DFT results

* AlSc3Mg2O8 (R-3m, rhombohedral): MACE-MPA-0 (machine-learned potential) ΔHf -3.31 eV/atom
* Sn2SeS (Pmc21): r²SCAN+rVV10 ΔHf -0.49 eV/atom
* double perovskite strontium aluminum niobate: r²SCAN ΔHf -3.29 eV/atom
* WTaCe2N6 (P21/c, monoclinic): r²SCAN ΔHf -1.37 eV/atom